1. hexagonal TiMoInC (P63mc, hexagonal): DFT-PBEsol volume of the unit cell 114.6 Å³, number of formula units Z 2
2. monoclinic RbTlF4 (P21/c, monoclinic): DFT-r2SCAN cell volume 215.0 Å³, number of formula units Z 2
3. cubic La2RuSbO6 (Fm-3m, cubic): DFT-r2SCAN unit cell volume (Z = 4) 532.1 Å³, volume per atom 13.30 Å³
4. monoclinic ZrAu5 (C2/m, monoclinic): DFT-r2SCAN unit-cell volume 219.0 Å³, number of formula units Z 2, volume per atom 18.25 Å³
5. trigonal TlSnSbBr6 (P312, trigonal): rSCAN unit cell volume 343.7 Å³, number of atoms in the cell 9
6. tetragonal FeNi2MgN (P4/mmm, tetragonal): DFT-PBEsol unit-cell volume (5 atoms) 53.10 Å³
7. trigonal K6OTe2 (P-3m1, trigonal): PET-OMat-S (machine-learned potential) unit cell volume 304.6 Å³, number of formula units Z 1
8. rhombohedral Hf2CdC (R-3m, rhombohedral): SCAN+rVV10 cell volume V (hexagonal axes, Z = 3) 203.3 Å³
9. rhombohedral RbK2LaBr6 (R3, rhombohedral): WC volume of the conventional unit cell (hexagonal axes) 1203 Å³, number of formula units Z 3
10. monoclinic Cs2FeH5 (Cm, monoclinic): DFT-r2SCAN volume of the conventional unit cell 568.0 Å³, number of formula units Z 4
11. hexagonal ScVC2 (P63/mmc, hexagonal): DFT-r2SCAN unit-cell volume (Z = 2) 84.80 Å³
12. MoWO6 (Pma2): DFT-PBEsol conventional cell volume (16 atoms) 223.2 Å³, volume per atom 13.95 Å³
13. tetragonal CaBe2PAs (I4mm, tetragonal): TM cell volume (Z = 2) 161.0 Å³
14. hexagonal La2Se2HF (P-6m2, hexagonal): BLYP unit cell volume (Z = 1) 131.8 Å³
15. ZrPdCuIn (P-43m): PET-OMAD-S (machine-learned potential) unit cell volume 267.8 Å³, number of formula units Z 4
16. monoclinic TaTiGeSi3 (C2, monoclinic): DFT-HSE06 cell volume 174.6 Å³, number of formula units Z 2